First-principles data

Q: What does r²SCAN+rVV10 give for Ac1 Br6 Cs2 In1 [#14]?
A: The average Bader volume per Cs atom is 40.3 Å3, the average Bader volume per In atom is 30.9 Å3, the average Bader volume per Ac atom is 25.4 Å3 and the average Bader volume per Br atom is 44.9 Å3.

Q: What does r²SCAN+rVV10 give for LiSrIn2Cl5 [Cmc21]?
A: The energy above the convex hull is 63 meV per atom, the atomisation energy per atom is 3.55 eV atom⁻¹ and the mass density is 3.38 g/cm³.

Q: What does r2SCAN give for K1 Li1 S4 U2 [#63]?
A: The total magnetic moment per atom is 0.75 Bohr magnetons per atom.

Q: What does r²SCAN+rVV10 give for Rb2Ag2BaCl6 [C2/m]?
A: The principal component of the electric field gradient at the rubidium site is 0.63 ×10²¹ V/m², the electric field gradient asymmetry η at the rubidium nucleus is 0.55, the magnitude of the Rb quadrupole coupling constant is 2.02 MHz, the highest nuclear quadrupole resonance frequency of rubidium is 1.06 MHz, the principal component of the electric field gradient at the silver site is 12.5 ×10²¹ V/m² and the electric field gradient asymmetry η at the silver nucleus is 0.68.

Q: What does r2SCAN give for the Ge(110)–YIn3 interface?
A: The interfacial energy γ is 0.41 J/m^2.

Q: What does r²SCAN with HSE06 band edges give for the 6H-SiC(0001)–CrP2 interface (remark: this method failed its lab check)?
A: The electron Schottky barrier is 0.30 eV and the hole Schottky barrier is 2.61 eV.

Task: estimate the r²SCAN+rVV10 result for amorphous Al–Si–O (30.3 at.% Al, 8.1 at.% Si and 61.6 at.% O) (remark: a learned potential made the glass).
Answer: ρ 3.030 g/cm³, E-modulus 134.455 GPa, mean coordination of the cations 4.439, mean bond length ⟨d⟩ 1.780 Å and per-atom formation energy -3.144 eV atom⁻¹

Task: estimate the r2SCAN result for Cd1 Mg6 Se8 Zn1 [#123].
Answer: volume per atom 20.7 Å³ per atom

Task: estimate the PET-OMat-S (machine-learned potential) result for Ag2 Hg1 S2 Se2 Si1 [#42].
Answer: G_VRH 15.63 GPa, polycrystalline Young's modulus (Hill) 42.23 GPa, νH 0.351, vL (polycrystal) 3.501 km s⁻¹, transverse acoustic velocity vT in polycrystalline form 1.676 km s⁻¹ and ΘD (elastic) 192.2 K

Q: What does PBEsol give for ordered Li3Sb0.5As0.5 [#123] (1 + 1 superlattice)?
A: The hole eff. mass (directional harmonic avg.) is 0.303 mₑ, the G_VRH is 30.32 GPa, the polycrystalline Young's modulus (Hill) is 71.50 GPa, the νH is 0.179, the vL (polycrystal) is 4.973 km s⁻¹ and the transverse acoustic velocity vT in polycrystalline form is 3.110 km s⁻¹.

Task: estimate the HSE06 result for C12H10N4O2 [P21/c].
Answer: computed energy gap 3.80 eV

Q: What does r2SCAN give for Ga2 In1 Ti3 [#123]?
A: The modulus of rigidity (G) is 72.7 GPa, the E-modulus is 181 GPa, the Poisson's coefficient ν is 0.25, the mass density is 6.63 g/cm³, the bulk modulus under hydrostatic loading is 119 GPa and the universal anisotropy index A^U is 0.40.